- cubic germanium monosulfide [P213]: r2SCAN magnetic moment per atom 0.0 μB per atom
- La4Zr3O12 [P1], O vacancy, site 1a at 0.66 0.49 0.18: r²SCAN with HSE06 band edges unpaired electron number in the q = +2 state 0.00, unpaired electron number in the q = +1 state 1, unpaired electron number in the q = 0 state 0.00, unpaired electron number in the q = -1 state 1, unpaired electron number in the q = -2 state 0.00
- Ba2Au [I4/mcm], (100) surface, 15.7 Å film: r2SCAN surface energy 0.3 J/m^2
- monoclinic Y2OS2 [P21/c], at 300 kelvin: r2SCAN lattice contribution to the thermal conductivity along a within one grain of size 100 nm 2.5 W/m-K, phonon thermal conductivity in the b direction inside one 100 nm grain 3.2 W/m-K, lattice thermal conductivity along the c axis within a single 100 nm grain 2.7 W/m-K
- triclinic RbTlHg2Br8 [P-1]: r²SCAN+rVV10 E_hull 36 meV atom⁻¹, E_coh 2.15 eV/atom, volumetric mass density 5.42 g cm⁻³, DFT+SOC formation energy -0.769 eV/atom
- tetragonal Ca2NiPt4Si3 [P-4m2]: r2SCAN local magnetic moment on Ni 0.36 Bohr magnetons
- zinc-blende MgSe [F-43m]: r2SCAN volume 26 Å³ per atom
- orthorhombic nickel carbonate [Pnma]: r²SCAN+U E_hull 56 meV atom⁻¹, volumetric mass density 4.22 g cm⁻³; vs expt.: NiCO3 (gaspeite, R-3c): density 4.388 g/cm³
- CaFeTi(PO4)3 [R3c]: r²SCAN+U formation energy from the elements -2.7 eV/atom
- Sr3Al2SnO9 [P-3m1]: r2SCAN average phonon wavenumber 314 cm-1, Θ_D from the first moment of the phonon DOS 603 K, largest gap in the vibrational density of states (VDOS) 23 cm-1, energy of zero-point lattice vibrations 58.5 meV atom⁻¹, c_v at 298 K 0.521 J g⁻¹ K⁻¹
- Sn5As4P [I4/mmm]: PET-MAD-S 1.6 (machine-learned potential) (remark: without LO-TO splitting) ω_max(Γ) 217 cm-1
- tetragonal BaPdF4 [I4/mcm], at 300 kelvin: r2SCAN κ_ph 2.6 W/m-K, lattice contribution to thermal conductivity in the isotopically pure limit 2.6 W/m-K, κ_L at 100 nm grain size 1.9 W/m-K, thermal diffusivity α (lattice only) 1.2 mm²/s, constant-volume volumetric heat capacity ρc_v 2.11 MJ/(m³ K), anharmonic linewidth/frequency (heat-capacity-weighted, %) 4.8
- tetragonal HfIr3Ga2 [P4/mmm]: r2SCAN mean interband ε″ (800–2500 nm) 12
- tetragonal NbVCu2Si4 [P4mm]: r2SCAN ε_2 at 3 eV excluding the intraband (Drude) term 21, ε_2 at 5 eV excluding the intraband (Drude) term 15
- tetragonal Na3CoO2 [P42/mnm], at 300 kelvin: r2SCAN median MFP of heat-carrying phonons 12 nm, median v_g (heat carriers) 2.3 km/s, τ_median of heat-conducting phonons 4.2 ps
- monoclinic Sc4GeSeS2 [P2/m]: r2SCAN formation energy from the elements -1.8 eV/atom
- monoclinic LiFeGe2O6 [C2/c], at 300 kelvin: r²SCAN+U percentage ratio of third-order to harmonic forces under classical thermal sampling 16, four-phonon percentage of the total scattering rate of heat-carrying phonons 10, wave-like tunneling share of κ_L in percent 8
- monoclinic Cu2GeO3 [Cc], C_O: the study of a defect (r²SCAN, against HSE06's band edges) defect formation energy E_f (E_F at midgap, most favorable chemical potentials) 3.66 eV, formation energy of the defect on its preferred site (Fermi level at midgap, most favourable chemical potentials) 3.66 eV
- orthorhombic LaFe2GeN [Cmcm]: r2SCAN formation energy from the elements -0.7 eV/atom
- orthorhombic Ni3O4 [Cmmm]: r²SCAN+U rms vibrational amplitude of nickel along a single axis at T = 298 K 0.059 Å, rms vibrational amplitude of oxygen along a single axis at T = 298 K 0.066 Å
- Ga4SnO7 [Pmn21], at 600 K: r2SCAN phonon frequency below which 50% of the heat is carried 39 cm-1, phonon frequency below which 90% of the heat is carried 201 cm-1
- orthorhombic La3GeSe2 [Immm]: r²SCAN+rVV10 5d-projected local density of states at the Fermi level per eV per lanthanum atom 0.47, 4f-projected local density of states at the Fermi level per eV per lanthanum atom 0.082, 4s-projected local density of states at the Fermi level per eV per germanium atom 0.002, 4p-projected local density of states at the Fermi level per eV per germanium atom 0.16, 4p-projected local density of states at the Fermi level per eV per selenium atom 0.047
- hexagonal TaNb2WS8 [P-6m2]: r²SCAN+rVV10 formation energy from the elements -1.2 eV/atom
- monoclinic ordered Cs1.5Rb0.5CuAs [Pm]: r²SCAN with spin–orbit coupling valence-band spin splitting Δ_v 0.00 meV, coefficient α of the SOC-induced valence-band spin splitting 0.05 eV Å, conduction-band spin splitting 0.00 meV
- tetragonal BaLaO [P4/nmm]: r2SCAN (remark: the magnetic order is undecided) maximum atomic magnetic moment μ_max 0.15 Bohr magnetons, magnetization 0.00 T, modulus of the electron spin polarization P(E_F) 0.00 %, energy gain of the FM state over the most stable alternative spin configuration -3 meV per magnetic atom
- Ba3AuIn [Fmmm]: r2SCAN shear modulus G 11.0 GPa, E 28.8 GPa, ν 0.31, volumetric mass density 6.28 g cm⁻³, B 25.1 GPa, universal anisotropic index 0.61
- cubic copper(II) sulfide [F-43m]: HSE06 (remark: doubtful: it relaxed to a cell whose proportions differ from the given one's by over 8%) electronic density of states near the Fermi level (within about 0.4 eV) 0.618 states/eV per atom, maximum phonon frequency at Γ (simulation cell) 288.0 cm-1
- cubic Cd3BeTe4 [P-43m], Te_Cd: DD-RSH-CAM (remark: further charges may be stable) (2+/+) double donor level above the valence band 0.36 eV, (2+/+) double donor level below the conduction band 2.09 eV, (+/0) donor level above the valence band 0.63 eV, (+/0) donor level below the conduction band 1.82 eV, (0/2−) transition level above the valence band 1.61 eV, (0/2−) transition level below the conduction band 0.84 eV
- monoclinic ScPaSe4 [C2/m]: r²SCAN+rVV10 conduction-band mass along the layers 3.6 m_e, electron DOS mass m_de 8.0 m_e, N_c at 300 K 5.6e+20 per cm³, energy separation to the next conduction band 0.05 eV, effective hole mass 0.75 m_e, hole effective mass parallel to the layers 0.69 m_e
- tetragonal TiTa5Pt2 [P-4m2]: PET-OMat-S (machine-learned potential) K_0 199 GPa
- AuOCl [R-3], at 300 K: r2SCAN phonon frequency below which 50% of the heat is carried 29 cm-1, phonon frequency below which 90% of the heat is carried 73 cm-1
- pyrite platinum pernitride, small hole polaron: r2SCAN (remark: no self-trapped carrier was found) polaron stabilization energy 0.00 eV